We ran r2SCAN+rVV10 on Ba$_{6}$Te$_{5}$S (space group C2/m, No. 12) and found that its band gap pressure coefficient is -60.9 meV/GPa, its computed volumetric deformation potential of the energy gap is 2.06 eV, its computed change in the smallest direct energy gap per unit volumetric strain is 1.97 eV and its K is 33.9 GPa.
We ran r2SCAN+rVV10 on silver tetraiodozincate (space group Pmn2$_{1}$, No. 31) and found that its band gap pressure coefficient is -22.5 meV/GPa, its computed volumetric deformation potential of the energy gap is 0.41 eV, its computed change in the smallest direct energy gap per unit volumetric strain is 0.41 eV and its K is 18.2 GPa.
We ran r2SCAN+rVV10 on Cr$_{2}$Te$_{2}$Se (space group R$\bar{3}$m, No. 166) and found that its band gap pressure coefficient is -144 meV/GPa, its computed volumetric deformation potential of the energy gap is 4.61 eV, its computed change in the smallest direct energy gap per unit volumetric strain is 2.63 eV, its log-log slope of magnetic moment versus volume is 0.21 and its K is 32.0 GPa.
When AgIrS$_{2}$ (space group P2$_{1}$/m, No. 11) is calculated with r²SCAN, the band gap pressure coefficient is 8.0 meV/GPa, the computed volumetric deformation potential of the energy gap is -0.85 eV, the computed change in the smallest direct energy gap per unit volumetric strain is -0.05 eV and the K is 106 GPa.
We ran r2SCAN+U on alpha-cobalt(II) sulfate and found that its band gap pressure coefficient is -2.9 meV/GPa, its computed volumetric deformation potential of the energy gap is 0.22 eV, its computed change in the smallest direct energy gap per unit volumetric strain is 0.21 eV, its log-log slope of magnetic moment versus volume is 0.01 and its K is 77.5 GPa.
When Bi$_{3}$PS$_{3}$ (space group P2$_{1}$/m, No. 11) is calculated with r2SCAN+rVV10, the band gap pressure coefficient is -156 meV/GPa, the computed volumetric deformation potential of the energy gap is 4.75 eV, the computed change in the smallest direct energy gap per unit volumetric strain is 4.66 eV and the K is 30.5 GPa.
We ran r2SCAN+U on strontium ferromolybdate (space group P2$_{1}$/c, No. 14) and found that its band gap pressure coefficient is -12.9 meV/GPa, its computed volumetric deformation potential of the energy gap is 2.18 eV, its computed change in the smallest direct energy gap per unit volumetric strain is 1.51 eV, its log-log slope of magnetic moment versus volume is 0.18 and its K is 169 GPa.
We ran r2SCAN+rVV10 on HgZnSe$_{2}$ (space group Pna2$_{1}$, No. 33) and found that its band gap pressure coefficient is 41.8 meV/GPa, its computed volumetric deformation potential of the energy gap is -2.51 eV, its computed change in the smallest direct energy gap per unit volumetric strain is -2.51 eV and its K is 60.0 GPa.
When Cu2CoBr4 (space group I-42m) is calculated with r2SCAN+U+rVV10, the band gap pressure coefficient is -19.6 meV/GPa, the computed volumetric deformation potential of the energy gap is 0.58 eV, the computed change in the smallest direct energy gap per unit volumetric strain is 0.35 eV, the log-log slope of magnetic moment versus volume is 0.03 and the K is 29.4 GPa.